DFT results

PBEsol run on monoclinic Cu₂Lu₂STe₃ in C2, at the lattice parameters of Cu₂In₂STe₃ (remark: without LO-TO splitting) finished: ω_max(Γ) = 324 cm-1
r²SCAN shifted to the HSE06 gap run on monoclinic Ge₂P₂S₆ in P2₁/c finished: long-wavelength limit of the optical refractive index n∞ = 2.60, high-frequency relative permittivity = 6.77, index of refraction at 589 nm = 2.80, birefringence in the long-wavelength limit = 0.148, birefringence value (Δn) at λ = 589 nm = 0.180, Abbe number = 9.9
r²SCAN run on tetragonal Ir₂WAl in P4/mmm finished: imaginary part of the dielectric constant due to interband transitions at 0.5 eV = 14, imaginary part of the dielectric constant due to interband transitions at 0.75 eV = 12, imaginary part of the dielectric constant due to interband transitions at 1 eV = 12, imaginary part of the dielectric constant due to interband transitions at 1.25 eV = 18, imaginary part of the dielectric constant due to interband transitions at 1.5 eV = 20, imaginary part of the dielectric constant due to interband transitions at 2 eV = 23
r²SCAN run on BaMg5Sn2 in Immm finished: formation energy = -0.34 eV per atom